KIO3 (potassium iodate) (R3c, No. 161) by DFT-r2SCAN -> α_e 3.89, stabilisation energy of the electron polaron 117 meV, m*_pol (electron) 1.7 m_e, valence-band Fröhlich constant 4.97, stabilisation energy of the hole polaron 152 meV, hole polaron effective mass 4.1 m_e
La6SiSb2Te3 (C2/m, No. 12) by r²SCAN+rVV10 -> Drude plasma frequency 3.21 eV, root mean square (RMS) electron velocity on the Fermi surface 6.08 ×10⁵ m/s, resistivity–mean free path product (ρλ) 29.7 ×10⁻¹⁶ Ω m², minimum unscreened plasma frequency 3.09 eV, plasma frequency along the direction where it is highest 3.35 eV, ρλ along the most favorable axis 27.6 ×10⁻¹⁶ Ω m²
pyrochlore lanthanum dititanate (Fd-3m, No. 227) by DFT-r2SCAN -> Bader volume averaged over La sites 17.5 Å³, Bader volume averaged over Ti sites 7.0 Å³, Bader volume averaged over O sites 13.2 Å³
CaLaGa3S7 (P2_1, No. 4) by DFT-r2SCAN -> Ca RMS displacement per axis at 298 K 0.156 Å, La RMS displacement per axis at 298 K 0.105 Å, Ga RMS displacement per axis at 298 K 0.100 Å, S RMS displacement per axis at 298 K 0.119 Å
Pb4SnS4Se (R-3m) by MACE-MPA-0 (machine-learned potential) (remark: without LO-TO splitting) -> top zone-centre optical mode 238 cm⁻¹
BaRh2O6 (P-31m, No. 162) by DFT-r2SCAN -> first moment of the normalized barium partial phonon density of states 82 cm⁻¹, first moment of the normalized rhodium partial phonon density of states 255 cm⁻¹, first moment of the normalized oxygen partial phonon density of states 420 cm⁻¹
Rb3TlU2Te6 (C2/m, No. 12) by r²SCAN+rVV10 -> size of the spin moment per uranium atom with spin-orbit interaction included 1.99 μB
C6H11NO5 (P1, No. 1) by HSE06+BSE -> binding energy of the first direct exciton 3.376 eV, lowest optically allowed excitonic transition energy 5.893 eV, refractive index at λ = 589 nm from the Bethe–Salpeter equation 1.621
In2Ta3Cl9 (C2/m) by r²SCAN+rVV10 with HSE06 band edges -> p-type Fermi-level pinning energy relative to the valence band maximum -0.41 eV, n-type Fermi-level limit below the conduction band edge 1.02 eV
Na4B2O5 (C2/c, No. 15) by r²SCAN shifted to the HSE06 gap -> refractive index n (λ → ∞) 1.53, ion-clamped dielectric constant 2.33, n(589 nm) 1.54, optical birefringence (λ → ∞) 0.037, birefringence at 589 nm 0.038, Abbe number 63
B3ON2F (Pnma, No. 62) by r²SCAN+rVV10 -> bulk modulus K 62 GPa
Sr3IrO6 (R-3, No. 148), (01-12)-oriented surface, Sr termination above 2 O, Sr and 2 O by DFT-r2SCAN -> surface energy 0.91 J m-2
Rb2PtC2 (P-3m1, No. 164), 300 K by DFT-r2SCAN -> cubic anharmonic force as a percentage of the harmonic force at classical thermal displacements 18, percent of heat-carrying phonon scattering due to four-phonon processes 19, wave-like tunneling share of κ_L in percent 2
Ni2GeSi (P4/nmm), -1.5% biaxial strain in the (001) plane by TASK (remark: doubtful) -> density of states N(E) averaged over approximately E_F ± 0.2 eV 0.269 states/eV per atom
MnFe (Pmmn, No. 59) by DFT-r2SCAN -> average net Bader charge per Mn atom 0.14 e, average net Bader charge per Fe atom -0.14 e
CoMoF6 (R-3, No. 148) by r²SCAN+U -> effective mass of holes in the a–b plane 4.3 m_e, hole effective mass along c 5.0 m_e
Li2NiMn2O6 (Cmce, No. 64) by r²SCAN+U (remark: has imaginary modes) -> lowest phonon frequency ω_min (imaginary shown as negative) -147 cm⁻¹, highest phonon frequency ω_max 690 cm⁻¹, maximum ω_LO(Γ) 684 cm⁻¹
LaMg4Ga2 (Cmmm) by DFT-r2SCAN -> Drude plasma frequency 4.70 eV, root mean square (RMS) electron velocity on the Fermi surface 6.81 ×10⁵ m/s, resistivity–mean free path product (ρλ) 16.5 ×10⁻¹⁶ Ω m², minimum unscreened plasma frequency 4.55 eV, plasma frequency along the direction where it is highest 4.94 eV, ρλ along the most favorable axis 15.4 ×10⁻¹⁶ Ω m²
tetragonal AlInAs2 (001) [zincblende (100)]/monoclinic CaGa4O7 (100) heterointerface by r²SCAN+rVV10 with HSE06 band edges -> hole barrier from AlInAs2 into CaGa4O7 2.30 eV
V2Pd3Au2 (P-1, No. 2) by DFT-r2SCAN -> partial DOS of V 3d states at E_F per eV and V atom 1.30, partial DOS of Pd 4d states at E_F per eV and Pd atom 0.37, partial DOS of Au 5d states at E_F per eV and Au atom 0.12
K3Sm2ErTe6 (C2/m, No. 12) by r²SCAN+rVV10 shifted to the HSE06 gap -> refractive index at 589 nm normal to the ab plane 2.59, b-axis refractive index at 589 nm 2.92, a-axis refractive index at 589 nm 2.92
CaCoPt2Si2 (Cmmm) by DFT-r2SCAN -> computed band gap with SOC 0.00 eV
junction between Hg0.0625Zn0.9375S0.4375Se0.5625 and Ga0.625Al0.375As, strained to Ge (110) by HSE06 + SOC -> hole barrier from Hg0.0625Zn0.9375S0.4375Se0.5625 into Ga0.625Al0.375As -0.945 eV, computed energy gap of Hg0.0625Zn0.9375S0.4375Se0.5625 2.260 eV, computed energy gap of Ga0.625Al0.375As 1.813 eV
CaNi3O4 (Pm-3n, No. 223), neutral vacant Ni site (VNi), calculated in a cell of 32 atoms by PBEsol+DMFT -> largest lasting magnetic moment of any d shell in the paramagnetic regime 1.693 μB, instantaneous d-shell moment (maximum over sites) 1.806 μB
VRuIr2 (P4/mmm, No. 123) by DFT-r2SCAN -> bare Drude plasma energy 6.27 eV, minimum unscreened ħω_p over polarizations 6.17 eV, α_s (opaque sample) 30 %, luminous transmittance T_lum for a 10 nm thin film 7 %, hyperbolic bandwidth 0.00 eV, avg. Im ε_inter for λ from 800 to 2500 nm 62
Bi6IrO12 (R-3, No. 148) by DFT-r2SCAN -> average net Bader charge per Bi atom 1.97 e, average net Bader charge per Ir atom 2.24 e, average net Bader charge per O atom -1.17 e
Sc2MgZrN (P4/mmm, No. 123) by DFT-r2SCAN -> nearest-neighbour bond length d(Sc–N) 2.24 Å, nearest-neighbour bond length d(Zr–N) 2.27 Å, nearest-neighbour bond length d(Mg–Zr) 3.17 Å
La3AsSe3 (R3c, No. 161) by r²SCAN+rVV10 -> bulk modulus K 70 GPa
Sm2Ge2O7 (Fd-3m) by r²SCAN+rVV10 -> rigidity modulus 116 GPa, E 296 GPa
coesite (SiO2) (C2/c), interstitial H, in the growth that favours it most by r²SCAN with HSE06 band edges -> formation energy at the VBM for charge state +1 -2.07 eV, formation energy at the VBM for charge state 0 3.65 eV, formation energy at the VBM for charge state -1 7.85 eV
CsY3Te4 (R-3m), (0001) surface by DFT-PBEsol -> surface energy 0.33 J m-2
Ga3B2P3Sb2 (R3m, No. 160) by PET-OMAD-S (machine-learned potential) -> lowest Γ-point phonon frequency excluding acoustic modes (imaginary reported as negative) 34.07 cm⁻¹